Calculated properties

Within DFT (LDA), YHfNi2 (P4/mmm) is found to have a unit cell volume of 65.51 Å³ and a number of atoms in the cell of 4.
Within PBE+D3(BJ), Mg2Cd3Sn3O8 (P4mm) is found to have a unit cell volume of 257.7 Å³ and a number of atoms in the cell of 16.
Within DFT-PBEsol, ZrNb2CN2 (I4/mmm) is found to have a unit cell volume of 134.0 Å³, a number of formula units Z of 2 and a volume per atom of 11.17 Å³.
Within PET-OMat-S (machine-learned potential), HgCdSeTe (P-4m2) is found to have a unit cell volume of 267.3 Å³ and a number of atoms in the cell of 8.